First-principles data

[DFT (r2SCAN)] Ga3CuCa [I4mm]: cell volume V (10 atoms) = 183.1 Å³, volume per atom = 18.31 Å³
[hybrid DFT (HSE06)] CuK2 [P6/mmm]: unit cell volume = 119.6 Å³, number of formula units Z = 1
[DFT-PBE] hafnium titanate [Pmmm]: unit cell volume (12 atoms) = 140.9 Å³
[DFT (r2SCAN)] rhombohedral AlBiO3 [R3c]: conventional cell volume (hexagonal axes) = 333.9 Å³, number of atoms in the cell = 30
[DFT-PBEsol] lithium metaarsenate [R-3c]: cell volume (hexagonal axes) = 330.2 Å³, number of formula units Z = 6, volume per atom = 11.01 Å³
[rev-vdW-DF2] orthorhombic lanthanum scandate: unit cell volume (Z = 4) = 265.8 Å³
[r2SCAN+rVV10] Ba5Sb4 [Cmce]: unit cell volume = 1466 Å³, number of formula units Z = 4, volume per atom = 40.72 Å³
[DFT (r2SCAN)] Al8Fe3 [C2/c]: volume of the conventional unit cell = 596.2 Å³, number of formula units Z = 4, volume per atom = 13.55 Å³